{"formula": "Ni₂WC₈N₈", "sg": "I4/mcm, no. 140", "xc": "r2SCAN meta-GGA", "band gap Eg neglecting spin-orbit coupling (r2SCAN) [eV]": 1.18}
{"formula": "Na2USnSe4", "sg": "P2/m", "xc": "r2SCAN+rVV10", "cohesive energy [eV/atom]": 4.06, "calculated density [g/cm^3]": 5.68, "formation energy per atom including spin-orbit coupling [eV/atom]": -1.241}
{"formula": "Ti₂Zr₂GeSi", "sg": "P4mm, no. 99", "xc": "AM05", "mean density of states in a window of roughly ±0.2 eV centred on EF [states/eV per atom]": 0.855}
{"formula": "monolayer WS₂ on a Cu (111) electrode", "xc": "r2SCAN+rVV10 with HSE06 band edges", "remark": "this method failed a lab check: a barrier's change between two contacts, against spectra", "Schottky barrier height for electrons [eV]": 0.548, "Schottky barrier height for holes [eV]": 1.518}
{"formula": "Sb₃Te₂S₂", "sg": "C2/m, no. 12", "case": "(101̄) surface plane", "xc": "r2SCAN+rVV10", "surface energy γ [J/m^2]": 0.14}
{"formula": "MgTeF₆", "sg": "R3̄, no. 148", "xc": "r2SCAN meta-GGA", "band gap Eg neglecting spin-orbit coupling (r2SCAN) [eV]": 4.82}
{"formula": "Pt₂CuK₂O₆", "sg": "C2/m, no. 12", "xc": "r2SCAN shifted to the HSE06 gap", "optical absorption edge at 1 μm⁻¹ (direct transitions only) [eV]": 3.44, "calculated absorption onset relative to the band gap [eV]": 0.04, "optical absorption edge at 10 μm⁻¹ (direct transitions only) [eV]": 4.32, "direct contribution to the absorption coefficient at 589 nm [per μm]": 0.00, "η_max of an ideal 0.5 μm thick solar cell (direct transitions only) [%]": 0.3}
{"formula": "AlZn₃Cu₄La₂", "sg": "P4̄m2, no. 115", "xc": "r2SCAN meta-GGA", "3d-projected electron count per Zn site in the occupied bands": 10, "occupied Zn 3d band center relative to the Fermi level [eV]": -7.37, "3p-projected electron count per Al site in the occupied bands": 2.7, "occupied Al 3p band center relative to the Fermi level [eV]": -2.39}
{"formula": "amorphous Ta32Zr31Hf25Si12 oxide", "xc": "r2SCAN+rVV10", "remark": "a learned potential made the glass", "mass density (ρ) [g/cm^3]": 6.644, "Young modulus [GPa]": 99.065, "average number of nearest neighbors per cation": 5.800, "average bond distance [Å]": 2.023, "ΔEf [eV/atom]": -3.356}
{"formula": "CdSrAsI", "sg": "R3̄m, no. 166", "case": "(0001) in-plane biaxial strain of +1%", "xc": "rVV10", "minimum optical phonon frequency ω_min at the Γ point (imaginary modes negative) [cm^-1]": 26.42}
{"formula": "RbCrC₂O₆", "sg": "R3̄, no. 148", "xc": "HSE06 hybrid DFT", "calculated band-gap energy [eV]": 4.69}
{"formula": "SrRhPdGe2", "sg": "P4/nmm", "xc": "r2SCAN meta-GGA", "mean atomic volume [Å^3/atom]": 19.2}